Calculated properties

Crystal; Space group; System; Functional; Work function φ [eV]
HgInAsSe(10-11) surface; R3m; Se termination above In; r2SCAN+rVV10; 5.25